DFT results

Compound, Space group, System, Method, Remark, Result, expt.
α-cristobalite GeO2, P41212, -, DFT-r2SCAN, -, density 3.94 g/cm³; energy above competing phases 72 meV/atom; cohesive energy 4.93 eV/atom, "GeO2 (phase not stated): density 4.25 g/cm³, cohesive energy 5.01 eV per atom (heats of formation)"
As substituting for Si at the TiC(111)/4H-SiC(000-1) interface, -, 3.05 × 10¹⁴ atoms per square centimeter, DFT-r2SCAN, a nearly equal site gives another shift; the Fermi level reaches a band edge; an idealized interface; this method failed its lab check on Si and Ge, shift of the electron barrier (doped less clean) -0.72 eV, -
Cs2 Sb1 Tl2, C2/c, -, r2SCAN+rVV10, -, theoretical band gap 0.00 eV, -
Al1 Ca1 Mg11, C2/m, -, DFT-r2SCAN, -, unscreened plasma energy of free electrons 4.70 eV; least unscreened plasma energy over polarisations 4.45 eV; lowest plasmon 10.93 eV; plasmonic quality −ε1/ε2 at 633 nm 1.8; sunlight absorbed by an opaque piece 17 %; daylight through a 10 nm film 22 %, -
La3ScO6, Cmc21, at 600 K, DFT-r2SCAN, -, median free path (heat carriers) 14 nm; median speed (heat carriers) 2.6 km/s; median lifetime (heat carriers) 4.6 ps, -
Ag2 Hf1 S6 Sc2, P-31m, -, DFT-r2SCAN, -, bulk over shear modulus 3.19; longitudinal sound speed 4.34 km/s; transverse sound speed 2.04 km/s; mean sound speed 2.30 km/s; Debye temperature 250 K; minimum lattice thermal conductivity 0.63 W/(m K), -
Ba1 F1 Se1, C2/m, -, r2SCAN+rVV10, -, highest mode slope 3.6 cm-1/GPa; highest mode Gruneisen parameter 0.58; least Gruneisen parameter of modes from 50 cm-1 0.2; bulk modulus 46 GPa, -
Al2 Pr1 Zn2, I4/mmm, -, DFT-r2SCAN, -, field gradient Vzz (Zn) 0.05 ×10²¹ V/m²; field gradient's asymmetry (Zn) 0.00; quadrupole coupling size (Zn) 0.140 MHz; highest NQR line (Zn) 0.042 MHz; field gradient Vzz (Al) -1.68 ×10²¹ V/m²; field gradient's asymmetry (Al) 0.00, -
Bi3 Sb1 Se2 Te4, R3m, -, SevenNet-l3i5+D3(BJ) (machine-learned potential), -, lowest optical phonon at the zone centre (negative if imaginary) 22.34 cm⁻¹, -
Mo1 Na1 O6 Si2(010) surface, P-1, -, DFT-r2SCAN, -, surface energy 1.40 J/m2, -
rhombohedral molybdenum disulfide, -, carriers: holes, "full matrix elements in PBEsol, on HSE06's bands", -, hole mobility from full matrix elements 450 cm²/(V s), -
CaPdPtGa2, P4/nmm, -, DFT-r2SCAN, "metallic, and in good metals electrons carry most of the heat", bulk over shear modulus 5.82; longitudinal sound speed 3.79 km/s; transverse sound speed 1.41 km/s; mean sound speed 1.61 km/s; Debye temperature 180 K; minimum lattice thermal conductivity 0.52 W/(m K), -